Pt₂RuSc₃ (P4/mmm, No. 123) / DFT (r2SCAN) / avg. Bader vol. (Sc) 10.0 Å^3 / avg. Bader vol. (Ru) 23.2 Å^3 / avg. Bader vol. (Pt) 24.8 Å^3
Pa2BeB10 (Pbam) / DFT (r2SCAN) / ħω_p (intraband, unscreened) 3.33 eV / lowest bare plasma energy over all polarisations 3.11 eV / lowest volume plasmon energy E_p 19.39 eV / α_s (opaque sample) 49 % / visible transmittance T_vis at a film thickness of 10 nm 39 % / energy width ΔE of the hyperbolic window 0.00 eV
Y2SbTe (R-3m) / DFT (r2SCAN) / mass density 5.97 g/cm3 / E_hull (compound itself excluded from the hull) -4 meV/atom / atomisation energy per atom 4.78 eV/atom / density of states at the Fermi energy 0.40 per eV per atom
BaCu2Ge2O7 (Pnma) / r2SCAN shifted to the HSE06 gap / long-wavelength limit of the optical refractive index n_∞ 1.83 / ε_∞ 3.34 / 589 nm refractive index 1.87 / birefringence Δn at long wavelengths 0.155 / Δn(589 nm) 0.196 / ν_d 27
LiMnC₂O₆ (P1̄, No. 2) / r2SCAN+U / lattice vibrational free energy at 50 K 107 meV/atom / lattice vibrational free energy at 100 K 106 meV/atom / lattice vibrational free energy at 200 K 100 meV/atom / lattice vibrational free energy at 298 K 89 meV/atom / lattice vibrational free energy at 600 K 23 meV/atom / lattice vibrational free energy at 1000 K -113 meV/atom
TaInS2 (P-6m2), -1.2% uniaxial strain along [0001] / TM / V/N 20.1 Å^3/atom
ZnSe/Zn0.6875Cd0.3125S0.75Se0.25 on ZnSe(110) / HSE06 + SOC / barrier height for electrons going from ZnSe to Zn₀.₆₈₇₅Cd₀.₃₁₂₅S₀.₇₅Se₀.₂₅ -0.292 eV / barrier height for holes going from ZnSe to Zn₀.₆₈₇₅Cd₀.₃₁₂₅S₀.₇₅Se₀.₂₅ 0.391 eV / theoretical band gap of ZnSe 2.323 eV / theoretical band gap of Zn₀.₆₈₇₅Cd₀.₃₁₂₅S₀.₇₅Se₀.₂₅ 2.422 eV
kurgantaite (SrCaB₅O₉Cl·H₂O), at 300 K / DFT (r2SCAN) / phonon frequency below which 90% of the heat is carried for a grain size of 100 nm 461 cm^-1
BiLaBa₃S₆ (R3̄c, No. 167) / r2SCAN+rVV10 / theoretical smallest direct gap 2.31 eV / bandgap calculated with spin–orbit coupling (SOC) 2.13 eV
TiBr₂ (titanium dibromide) (P3̄m1, No. 164), (101̄3)-oriented surface, terminated by Br over Br, Ti and Br, from the bulk band edges / r2SCAN+U+rVV10 / surface ionization potential (IP) 5.68 eV
Ir₃B₂ (Fdd2, No. 43) / DFT (r2SCAN) / V_zz at the B nucleus -0.34 ×10²¹ V/m² / electric field gradient asymmetry η at the boron nucleus 0.81
CuZr₂Sb₃ (P4̄m2, No. 115) / DFT (r2SCAN) / N(E_F) with SOC 0.48 per eV per atom
interface of β-AlGaO₃ with β-(Al₀.₁₂₅Ga₀.₈₇₅)₂O₃ on a (001) β-AlGaO₃ substrate / a dielectric-dependent hybrid + SOC / barrier height for electrons going from β-AlGaO3 to β-(Al0.125Ga0.875)2O3 -0.786 eV / theoretical band gap of β-AlGaO₃ 6.349 eV / theoretical band gap of β-(Al0.125Ga0.875)2O3 5.453 eV
hexagonal diamond silicon (P6₃/mmc, No. 194), -1% biaxial strain in the (11-20) plane / PET-OMAD-S (machine-learned potential) / total energy per atom referenced to zero strain 2.129 meV/atom / average in-plane stress (tensile positive) -1.732 GPa
Y3GaSe2 (Immm), (010) surface, 14.4 Å film / DFT (r2SCAN) / surface energy per unit area 0.72 J/m^2
Ca4TiN4 (P-1) / DFT (r2SCAN) / avg. Bader vol. (Ca) 13.3 Å^3 / avg. Bader vol. (Ti) 9.0 Å^3 / avg. Bader vol. (N) 19.7 Å^3
MgZrMo₃O₁₂ (zirconium magnesium molybdate) (Pna2₁, No. 33) / DFT (r2SCAN) / V_zz at the Mg nucleus 0.147 ×10²¹ V/m² / electric field gradient asymmetry η at the magnesium nucleus 0.79 / magnitude of the Mg quadrupole coupling constant 0.708 MHz / highest nuclear quadrupole resonance frequency of magnesium 0.194 MHz / V_zz at the Zr nucleus 1.48 ×10²¹ V/m² / electric field gradient asymmetry η at the zirconium nucleus 0.43
Na2Li2ZrS2O2 (C2/m) / SCAN / electron band mass 1.68 m_0
Hf₄BaSe₈ (R3̄m, No. 166) / r2SCAN+rVV10 / minimum hafnium–selenium bond distance d_min 2.65 Å / minimum barium–selenium bond distance d_min 3.18 Å
melt-quenched amorphous As₃₁Si₁₃Se₅₆ / r2SCAN+rVV10 (remark: a learned potential made the glass; this method failed its lab check; its conductivities tend to be low) / Allen-Feldman thermal conductivity at 300 K 0.140 W/m-K / heat diffusivity at 300 K 0.109 mm²/s
Sc3Ni2Al7 (R-3m) / DFT (r2SCAN) / V/N 16.4 Å^3/atom
Al31VO48 (R3) / DFT (r2SCAN) / V/N 8.6 Å^3/atom
CrPt12Sn3 (P4/mmm) / DFT (r2SCAN) / minimum chromium–platinum bond distance d_min 2.76 Å / Pt–Pt nearest-neighbor distance 2.76 Å / minimum platinum–tin bond distance d_min 2.82 Å
MnLa₃S₆ (Cmc2₁, No. 36) / r2SCAN+rVV10 / first moment of the normalized phonon density of states 173 cm^-1 / Debye temperature from the first moment of the phonon density of states 332 K / max. phononic bandgap width 0 cm^-1 / ZPE 32.2 meV/atom / specific isochoric heat capacity c_v at T = 298 K 0.351 kJ/(kg K)